DFT results

Within Boltzmann equation in r2SCAN, AlSnO(BO3) (Pnma, No. 62) (temperature: 300) is found to have an isotropic average of the lattice thermal conductivity tensor at 300 K (Boltzmann transport, r2SCAN meta-GGA) of 7.50 W/m-K, a lowest directional κ_L at 300 K (r2SCAN) of 6.18 W/m-K, a r2SCAN anisotropy ratio (max/min) of the lattice thermal conductivity κ_L at 300 K of 1.6, a mean relative phonon linewidth at 300 K (r2SCAN) of 1.3 % and a proportion of κ_L due to wave-like phonon tunnelling at 300 K (Boltzmann equation, r2SCAN) of 6 %.

The (001) surface of YNbO4 (P2/c) (10.5 Å film) was studied in AM05, where its γ_surf equals 1.0 J m-2.

Sr2ThO4 (Pbam, No. 55) (compare: mixture) was studied in PBEsol against the same mixture, where its formation energy with respect to competing phases (PBEsol) equals 31 meV atom⁻¹.

Ti4VN5 (I4/mmm, No. 139) was studied in DFT-r2SCAN, where its net magnetization equals 0.0 μB per atom.

Na3Li5O4 (P-43m) was studied in PET-OMAD-S (machine-learned potential), where its average volume per atom equals 11 Å³ per atom.

Within DFT-r2SCAN, TiWMoB6 (R3m, No. 160) is found to have a net magnetization of 0.0 μB per atom.

Within r2SCAN+rVV10, UB2O6 (C2, No. 5) is found to have a bulk modulus K of 56 GPa.

Within DFT-PBEsol, half-Heusler YPdBi (F-43m) (remark: without LO-TO splitting) is found to have a maximum zone-center phonon frequency (no LO-TO splitting) of 163 cm⁻¹.

Ag2PtCl6 (R-3, No. 148) was studied in optB86b-vdW, where its crystallographic density D_x equals 5.12 g/cc and its formation energy ΔE_cp relative to the most competing phases equals -60 meV atom⁻¹.

Within DFT-PBE, La2Os (I4/mmm, No. 139) is found to have an E_form of 0.1 eV per atom.

VW3N4 (P-6m2) was studied in DFT-PBEsol, where its softest optical mode frequency at q = 0 (negative if unstable) equals 82.67 cm⁻¹.

Within DFT-r2SCAN, Rb2LiAlF6 (I4/mmm) is found to have a high-frequency dielectric constant of 2.11, a lowest optical phonon frequency at Γ of -53 cm⁻¹ and a highest phonon frequency at Γ with the non-analytical term correction of 642 cm⁻¹.

Within TPSS, ThCr2Si2-type BaPd2As2 is found to have a density of states N(E) averaged over approximately E_F ± 0.2 eV of 0.447 states/eV per atom.

CaB6 (Pm-3m, No. 221) was studied in PET-OMAD-S (machine-learned potential), where its softest optical mode frequency at q = 0 (negative if unstable) equals 110.7 cm⁻¹.

GdNiC2 (Cc, No. 9) was studied in DFT-r2SCAN, where its average volume per atom equals 12 Å³ per atom.

Within DFT-PBE, NiPtF6 (P-31c, No. 163) is found to have an E_form of -1.5 eV per atom.